Computed values

- hexagonal AlNiP (space group No. 187), keeping the MgNiP lattice: DFT (LDA) net magnetic moment μ 0.0 μB/atom
- tetragonal ZrNbN (space group No. 129): optB86b-vdW density of states N(E) averaged over approximately E_F ± 0.2 eV 0.478 states/eV per atom
- monoclinic ordered WSe₀.₅S₁.₅ (space group No. 6), fluorine substitutional on selenium (F_Se), growth conditions giving the lowest defect formation energy: r2SCAN+rVV10 with HSE06 band edges E_form (E_F at midgap) 1.78 eV
- HgPbP14 (space group Pnma), O on P's site, site 8d at 0.14 0.05 0.14: r2SCAN with HSE06 band edges (+/−) level relative to the valence band maximum 1.48 eV, (+/−) level's depth below the conduction band minimum 0.56 eV